compound, symmetry, functional, remark, result
Fe2Ir, "C2/m, monoclinic", SevenNet-0 (machine-learned potential), doubtful: it relaxed to a cell whose proportions differ from the given one's by over 8%, unit-cell volume 141.9 Å³; number of atoms in the cell 12
Rh2SbAs, Pmn21, r2SCAN meta-GGA, -, unit-cell volume 136.8 Å³; number of formula units Z 2; volume per atom 17.10 Å³
TaNiSi, "F-43m, cubic", GGA-PBE, -, unit-cell volume (12 atoms) 181.4 Å³
RbNaHg2Br6, R-3, MACE-MPA-0 (machine-learned potential), -, unit-cell volume (hexagonal axes) 1185 Å³; number of atoms in the cell 30; volume per atom 39.48 Å³
Hf3FeB7, "Cmcm, orthorhombic", r2SCAN meta-GGA, -, unit-cell volume (44 atoms) 425.0 Å³; volume per atom 9.660 Å³
LaGa2Ge2, "I4/mmm, tetragonal", HSE06 hybrid DFT, -, unit-cell volume 213.1 Å³; number of formula units Z 2
VCu3P2, "P-4m2, tetragonal", r²SCAN+rVV10, -, unit-cell volume 82.56 Å³; number of formula units Z 1
Mn15Co, "Cmmm, orthorhombic", GGA-PBEsol, doubtful, unit-cell volume 337.1 Å³; number of formula units Z 2
Na2CuW2O8, "P-1, triclinic", GGA-PBE, -, unit-cell volume 166.2 Å³; number of formula units Z 1; volume per atom 12.78 Å³
cubic CdO2, -, r²SCAN+D3(BJ), -, unit-cell volume 148.6 Å³; number of formula units Z 4
Cd2PbAs2, "P-3m1, trigonal", r²SCAN+rVV10, -, unit-cell volume 124.9 Å³; number of atoms in the cell 5
Cs3CuPdS4, Cmc21, r²SCANh, -, unit-cell volume (Z = 4) 1121 Å³
Ga4SnSe7, "Pc, monoclinic", vdW-DF-cx, -, unit-cell volume 630.2 Å³; number of atoms in the cell 24; volume per atom 26.26 Å³
MgZnO2, "R-3m, rhombohedral", AM05, -, unit-cell volume (hexagonal axes) 115.3 Å³; number of formula units Z 3; volume per atom 9.612 Å³
TiCoPdSn, "F-43m, cubic", r2SCAN meta-GGA, -, unit-cell volume (Z = 4) 248.3 Å³
NbWHfC3, "P3m1, trigonal", HSE06 hybrid DFT, -, unit-cell volume (Z = 1) 84.21 Å³; volume per atom 14.03 Å³
Hf2InN, "P63/mmc, hexagonal", PET-OMat-S (machine-learned potential), -, unit-cell volume (Z = 2) 135.6 Å³
Nb2Rh3Ir3, "Pmmm, orthorhombic", r2SCAN meta-GGA, -, unit-cell volume (8 atoms) 117.1 Å³
HfSiTe, "P4/nmm, tetragonal", HSE06+D3, -, unit-cell volume 121.2 Å³; number of atoms in the cell 6; volume per atom 20.20 Å³
Fe2Mn, "P-3m1, trigonal", MEAM (force field), not the ground state, unit-cell volume 35.94 Å³; number of atoms in the cell 3
Ag3Au4Al2, C2/m, r2SCAN meta-GGA, -, unit-cell volume (Z = 2) 302.4 Å³
B4AlSbAs4, "Cm, monoclinic", PET-OMAD-S (machine-learned potential), -, unit-cell volume 321.4 Å³; number of formula units Z 2
Ca2P2Se6, P21/c, HSE06 hybrid DFT, -, unit-cell volume 508.6 Å³; number of formula units Z 2
W5Ta2Mo2, "Immm, orthorhombic", EAM (force field), -, unit-cell volume (18 atoms) 292.2 Å³; volume per atom 16.23 Å³
MnCo3Ga2, "P2/m, monoclinic", r²SCAN+rVV10, -, unit-cell volume 69.37 Å³; number of formula units Z 1; volume per atom 11.56 Å³
orthorhombic BaCl2, "Pnma, orthorhombic", PET-OMAD-S (machine-learned potential), -, unit-cell volume (Z = 4) 340.8 Å³
alpha-BaZn2As2, -, B3LYP, -, unit-cell volume (Z = 4) 494.8 Å³; volume per atom 24.74 Å³
LaCu2, P6/mmm, HSEsol, -, unit-cell volume 61.08 Å³; number of atoms in the cell 3; volume per atom 20.36 Å³
SnO2, "P3221, trigonal", MACE-MPA-0 (machine-learned potential), -, unit-cell volume (9 atoms) 174.2 Å³
CuO, "P4/nmm, tetragonal", DFT-LDA, -, unit-cell volume (4 atoms) 43.74 Å³
AlW3, "Immm, orthorhombic", DFT-LDA, -, unit-cell volume (8 atoms) 120.6 Å³
YCuSe2, "P2/m, monoclinic", r2SCAN meta-GGA, -, unit-cell volume (Z = 2) 184.9 Å³